Calculated properties

At the RPA+ on HSE06's orbitals level, Zr interstitial migration in CSi (4H, +4 charge state) (remark: this method missed its lab check) shows a migration energy within the (0 0 1) plane of 1.99 eV.
At the CCSD(T) embedded in RPA+ level, vacancy-assisted diffusion of substitutional N on O sites in GeO₂ (rutile, +1 charge state) (remark: this method missed its lab check) shows an activation energy for 3D migration of 2.59 eV.